First-principles data

Compound, Space group, Method, Result
Mn4Ir2Pd4Si, I4mm, DFT (r2SCAN), unit cell volume 319.9 Å³; number of atoms in the cell 22
GaGeSiP, "R3m, #160", DFT (r2SCAN), unit cell volume (hexagonal axes) 249.0 Å³; number of formula units Z 3; volume per atom 20.75 Å³
BaCrF6, "R-3m, #166", DFT-PBEsol, "unit cell volume (hexagonal axes, Z = 3) 328.3 Å³; volume per atom 13.68 Å³"
BaCu2As2, "I4/mmm, #139", r2SCAN+rVV10, unit cell volume 204.4 Å³; number of atoms in the cell 10
BaCuH3, "Pm-3m, #221", r2SCAN+rVV10, unit cell volume (5 atoms) 58.90 Å³
WMnFeGa, "P4222, #93", DFT (r2SCAN), unit cell volume (16 atoms) 200.1 Å³
Al3P2As, "P3m1, #156", GFN1-xTB (tight binding), unit cell volume (6 atoms) 128.7 Å³
NiFe2O4, Cm, r2SCAN+U, unit cell volume 438.5 Å³; number of atoms in the cell 42
TmNiGe3, "Cmmm, #65", DFT (r2SCAN), unit cell volume (20 atoms) 349.0 Å³
PtSeTe, "P-3m1, #164", rVV10, unit cell volume (Z = 2) 143.7 Å³
Pd7Ag, "Fm-3m, #225", GFN1-xTB (tight binding), unit cell volume 519.2 Å³; number of formula units Z 4; volume per atom 16.23 Å³
La6PdAg2, "Amm2, #38", DFT (r2SCAN), unit cell volume 549.5 Å³; number of formula units Z 2